When Mg4AsPN6 in Cm is calculated with r²SCAN0 (remark: doubtful: it includes the strain energy of another functional's geometry), the alloy formation enthalpy from the Cmc21 parent compounds Mg2PN3 and Mg2AsN3 is 6.720 meV per atom.